AgCdGaTe3 [C2221, no. 20]; an optimally tuned hybrid with spin-orbit coupling; computed band gap Eg: 1.26 eV